copper cobalt sulfide [Fd-3m] by DFT-r2SCAN => phonon energy at 50% accumulation of the 77 K electrical resistivity 15 meV
TaRh2Zn [I4/mmm] by PBEsol with spin–orbit coupling => phonon energy at 50% accumulation of the 77 K electrical resistivity 12 meV
copper disulfide [Pnnm] by DFT-r2SCAN => phonon energy at 50% accumulation of the 77 K electrical resistivity 14 meV
WRu3 [P-6m2] by PBEsol with spin–orbit coupling => phonon energy at 50% accumulation of the 77 K electrical resistivity 18 meV